compound & space group & method & result \\
\hline
TiS2 & P21/c & r2SCAN & volume of the conventional unit cell (12 atoms) 215.1 Å³ \\
Dy2NiSi2 & Immm & r2SCAN & unit cell volume 188.0 Å³; number of formula units Z 2; volume per atom 18.80 Å³ \\
Pd6CuZn3 & P21/m & r2SCAN & cell volume (20 atoms) 280.6 Å³ \\
scandium aluminate (ScAlO$_{3}$) & R-3 & r2SCAN & conventional cell volume (hexagonal axes, 30 atoms) 300.9 Å³ \\
Ti$_{2}$Ni$_{2}$GeSi & Pmn2$_{1}$ & SevenNet-l3i5 (machine-learned potential) & volume of the conventional unit cell 163.6 Å³; number of formula units Z 2 \\
B$_{4}$N$_{3}$P & Pmm2 & GFN1-xTB (tight binding) & volume of the conventional unit cell (8 atoms) 82.29 Å³ \\
Pd$_{8}$AgSb$_{2}$ & Immm & r2SCAN & volume of the conventional unit cell (Z = 2) 365.4 Å³ \\
Cu$_{2}$SnBi & P-6m2 & PET-MAD-S 1.6 (machine-learned potential) & unit cell volume 80.04 Å³; number of atoms in the cell 4 \\
calcium oxalate (CaC$_{2}$O$_{4}$) & Pmna & r2SCAN & volume of the unit cell 437.1 Å³; number of formula units Z 4; volume per atom 15.61 Å³ \\
K$_{2}$Ca$_{2}$SbBi & P4mm & SevenNet-0 (machine-learned potential) & unit cell volume (Z = 1) 244.6 Å³ \\
HoInTe$_{2}$ & R-3m & r2SCAN+rVV10 & unit cell volume (hexagonal axes, 12 atoms) 394.0 Å³; volume per atom 32.83 Å³ \\
CdZn$_{2}$SSe$_{2}$ & I-4m2 & PBEsol & cell volume V (Z = 2) 276.0 Å³ \\
Mg$_{5}$Au & P4/mmm & MACE-MPA-0 (machine-learned potential) & unit cell volume (6 atoms) 128.5 Å³; volume per atom 21.41 Å³ \\
Hf$_{4}$TaW$_{3}$Si$_{4}$ & I-42m & HISS & unit cell volume (24 atoms) 405.4 Å³; volume per atom 16.89 Å³ \\
Rb$_{2}$YSbTe$_{4}$ & P2/m & PET-OMat-S (machine-learned potential) & unit-cell volume 306.6 Å³; number of formula units Z 1; volume per atom 38.33 Å³ \\
10H-SiC & P3m1 & PET-OMat-S (machine-learned potential) & volume of the unit cell (20 atoms) 209.8 Å³; volume per atom 10.49 Å³ \\
NbFeSi & Pnma & r2SCAN & conventional cell volume 166.4 Å³; number of atoms in the cell 12 \\
Th(CN2)2 & P4/mcc & r2SCAN & volume of the unit cell (14 atoms) 246.1 Å³ \\
ZrMoN$_{2}$ & P-6m2 & PET-MAD-S 1.6 (machine-learned potential) & conventional cell volume (Z = 1) 51.17 Å³ \\
RbCdP & P4/nmm & TM & cell volume 160.2 Å³; number of atoms in the cell 6; volume per atom 26.70 Å³ \\
ScFe$_{3}$Mn$_{3}$Sn$_{6}$ & P6mm & PBE & conventional cell volume (Z = 1) 226.6 Å³; volume per atom 17.43 Å³ \\
Y$_{6}$Zn$_{2}$Al$_{3}$In & I4mm & PET-OMat-S (machine-learned potential) & cell volume 570.9 Å³; number of formula units Z 2 \\
Heusler ZrNi$_{2}$Sn & - & LDA & unit cell volume 235.1 Å³; number of atoms in the cell 16 \\
Mg$_{3}$Be$_{4}$As$_{4}$Se & R-3m & r2SCAN+rVV10 & cell volume (hexagonal axes) 594.0 Å³; number of formula units Z 3 \\